First-principles data

| compound | space group | functional | result |
|---|---|---|---|
| Li4Ge2F | Cmmm, No. 65 | DFT-r2SCAN | energy above hull 30 meV/atom; cohesive energy 3.26 eV/atom; states at Fermi level 0.08 per eV per atom; unenhanced Sommerfeld coefficient 1.40 mJ/(mol K²); density 3.33 g/cm³ |
| CrMnFeGe | F-43m | DFT-r2SCAN | energy above hull 70 meV/atom; cohesive energy 3.86 eV/atom; states at Fermi level 0.62 per eV per atom; unenhanced Sommerfeld coefficient 5.84 mJ/(mol K²); density 7.74 g/cm³ |
| PrNi2P2 | I4/mmm, No. 139 | DFT-r2SCAN | energy above hull 1 meV/atom; states at Fermi level 0.34 per eV per atom; unenhanced Sommerfeld coefficient 4.05 mJ/(mol K²); density 7.08 g/cm³ |
| AgCuZnGeTe4 | I-4, No. 82 | r²SCAN+rVV10 | energy above hull 25 meV/atom; cohesive energy 3.06 eV/atom; states at Fermi level 0.04 per eV per atom; unenhanced Sommerfeld coefficient 0.72 mJ/(mol K²); density 6.00 g/cm³; formation energy with spin-orbit coupling -0.170 eV/atom |